With r²SCAN, we obtain for the (101) face of Gd2CuTiO6 (space group P21/m, #11) a surface energy γ of 1.3 J/m^2.
With r²SCAN, we obtain for the (103) face of Zn2SnGeP4 (space group I-4, #82) a surface energy γ of 0.9 J/m^2.
Calculations on the (11-20) surface of 2H-YCuO2 (space group P63/mmc) (7.0 Å film) with LDA (remark: doubtful: it includes the strain energy of another functional's geometry) yield a surface energy γ of 1.1 J/m^2.
Calculations on the (110) surface of Co2TiSi (space group Fm-3m) with r²SCAN yield a surface energy γ of 2.4 J/m^2.
Calculations on the (20-21) face of LiTi2Ir3 (space group P-3m1, #164) with r²SCAN yield a surface energy γ of 2.8 J/m^2.
Calculations on the (100) face of cotunnite (PbCl2) (outermost layer Cl, subsurface Pb and Cl) with r²SCAN+rVV10 yield a surface energy γ of 0.4 J/m^2.
Calculations on the (100) face of CsLaTa2O7 (space group Pmc21, #26) with r²SCAN yield a surface energy γ of 0.3 J/m^2.
With r²SCAN, we obtain for the (10-14) face of LiTbSe2 (space group R-3m, #166) a surface energy γ of 0.5 J/m^2.
With r²SCAN+rVV10, we obtain for the (102) surface of PbTe3 (space group P21/m) a surface energy γ of 0.3 J/m^2.
With PBEsol, we obtain for the (001) face of Ag2Cu (space group Fmmm, #69) (16.4 Å thick film) a surface energy γ of 1.1 J/m^2.
With r²SCAN, we obtain for the (0001) surface of Mg3Sn (space group P63/mmc) (ending in Mg3Sn over Mg3Sn) a surface energy γ of 0.6 J/m^2.
With r²SCAN+rVV10, we obtain for the (11-20) surface of BaBAsO5 (space group P3121) a surface energy γ of 0.7 J/m^2.
Calculations on the (10-12) face of Sr2Th3Ge3C (space group P63/mcm, #193) with r²SCAN yield a surface energy γ of 0.9 J/m^2.
Calculations on the (001) surface of BaCu3Si (space group Pmma) with r²SCAN yield a surface energy γ of 0.6 J/m^2.
With LDA, we obtain for the (10-10) face of Cu5In (space group P-62m, #189) (15.9 Å thick film) (remark: doubtful: it includes the strain energy of another functional's geometry) a surface energy γ of 2.2 J/m^2.
Calculations on the (110) face of YMgAu2 (space group Fm-3m, #225) (outermost layer YMgAu2, subsurface YMgAu2) with r²SCAN yield a surface energy γ of 1.1 J/m^2.